{"compound": "Zn2SiTe4", "space_group": "I-42m", "method": "r2SCAN's bands fitted to HSE06's (with spin-orbit coupling)", "E_g of the adopted band structure in HSE06 with spin-orbit interaction [eV]": 1.79}
{"compound": "Ba3(BO3)P", "space_group": "P63/mmc", "method": "r2SCAN's bands fitted to HSE06's (with spin-orbit coupling)", "E_g of the adopted band structure in HSE06 with spin-orbit interaction [eV]": 2.22}